Simulation summary

Q: What does MACE-MPA-0 (machine-learned potential) give for SiTeO4 (Cmmm)?
A: The volume of the conventional unit cell (12 atoms) is 134.0 Å³.

Task: estimate the DFT (PBEsol) result for O<sub>3</sub>Y<sub>2</sub> (#12).
Answer: unit cell volume (Z = 2) 132.5 Å³

Q: What does r2SCAN+rVV10 give for BaHgSbH (P3m1)?
A: The conventional cell volume (4 atoms) is 101.7 Å³.

Task: estimate the DFT (PBEsol) result for Al<sub>3</sub>Fe<sub>2</sub>Ru (#123).
Answer: unit cell volume 72.83 Å³, number of atoms in the cell 6 and volume per atom 12.14 Å³

Q: What does r2SCAN meta-GGA give for Bi<sub>2</sub>FeO<sub>6</sub>Sc (#146) (remark: not the ground state)?
A: The unit-cell volume (hexagonal axes, 30 atoms) is 395.1 Å³ and the volume per atom is 13.17 Å³.

Q: What does r2SCAN meta-GGA give for ilmenite-type GeO<sub>3</sub>Zn?
A: The volume of the conventional unit cell (hexagonal axes, Z = 6) is 297.3 Å³.

Q: What does SevenNet-l3i5 (machine-learned potential) give for HfN<sub>3</sub>TiV (#156)?
A: The cell volume (6 atoms) is 59.53 Å³.

Q: What does r2SCAN+rVV10 give for Au2InAlTe4 (I-4)?
A: The unit-cell volume (16 atoms) is 498.1 Å³.

Task: estimate the r2SCAN+rVV10 result for Sn (#55).
Answer: unit cell volume 578.6 Å³ and number of atoms in the cell 16

Task: estimate the optB88-vdW result for Cd<sub>2</sub>Cs<sub>2</sub>Na<sub>2</sub>SeTe<sub>3</sub> (#5).
Answer: unit-cell volume 711.9 Å³, number of atoms in the cell 20 and volume per atom 35.60 Å³

Q: What does DFT (PBE) give for MoNNb (#156)?
A: The unit-cell volume is 39.45 Å³ and the number of atoms in the cell is 3.

Task: estimate the r2SCAN+rVV10 result for NaSrHoBr6 (P-31c).
Answer: unit cell volume 596.3 Å³ and number of atoms in the cell 18

Q: What does DFT (PBEsol) give for Hg<sub>6</sub>MgS<sub>7</sub> (#160)?
A: The unit-cell volume (hexagonal axes, 42 atoms) is 1053 Å³ and the volume per atom is 25.08 Å³.

Q: What does DFT (PBE) give for Ir5NiZn6B3 (Cmcm)?
A: The unit cell volume is 763.8 Å³ and the number of atoms in the cell is 60.

Task: estimate the r2SCAN meta-GGA result for NbO (Pm-3m).
Answer: cell volume 75.06 Å³ and number of formula units Z 3

Task: estimate the r2SCAN meta-GGA result for SnSi4Ge5 (I-4).
Answer: cell volume V (20 atoms) 450.9 Å³